Task: estimate the DFT-r2SCAN result for Lu3 Pd4 Y4 [I4/mmm].
Answer: total magnetic moment 0.00 μB per formula unit

Q: What does DFT-r2SCAN give for Fe3ZnC [R-3m]?
A: The total spin moment is 0.00 μB per formula unit.